First-principles data

| formula | symmetry | functional | result |
|---|---|---|---|
| tetragonal Y2Ni4InSn3 intermetallic | #115 | r²SCAN | Y 4d orbital occupancy per atom 2.1; barycentre of the filled part of the Y 4d band referenced to the Fermi energy -2.28 eV; Ni 3d orbital occupancy per atom 9.0; barycentre of the filled part of the Ni 3d band referenced to the Fermi energy -1.75 eV; In 5s orbital occupancy per atom 1.2; barycentre of the filled part of the In 5s band referenced to the Fermi energy -6.12 eV |
| orthorhombic gold fluoride AuF4 | #43 | r²SCAN | electron DOS mass mde 9.9 m0; electron effective density of states (Nc) at 300 K 7.8e+20 cm^-3; E(next same-spin CB) − E(lowest CB) 0.12 eV; mh 7.4 m0; density-of-states mass md* for holes 7.6 m0; valence band effective density of states Nv at 300 K 5.3e+20 cm^-3 |